First-principles data

| crystal | space group | case | functional | remark | work function φ [eV] | experimental value |
|---|---|---|---|---|---|---|
| PtAu intermetallic | R-3m, #166 | (10-10) face, 6.5 Å thick layer | r²SCAN | - | 5.57 | - |
| Ac2OsSiAs(001) surface | P4/nmm, #129 | - | r²SCAN | - | 2.20 | - |
| Ag | - | (0001) film, about 7 Å thick, with In for the outermost Ag | RPBE | - | 3.52 | - |
| Nb6SnSb (niobium tin antimonide) | Pm-3, #200 | (201) face | r²SCAN | - | 4.10 | - |
| W2C | Pbcn | (010) surface, 12.1 Å film | r²SCAN | - | 4.35 | W2C (phase not stated): work function 4.58 eV (Richardson value, A = 190 A/cm2K2, thermionic emission) |
| GeC | Imm2, #44 | sheet, 1-layer-thick film | rev-vdW-DF2 | doubtful | 5.22 | - |
| Sr2NbMo3P4 | P42/mcm | (001) surface | PBE | - | 1.40 | - |
| HfSeTe | - | sheet, two monolayers in the same orientation, tellurium above tellurium | PBE+D3(BJ) | doubtful | 4.84 | - |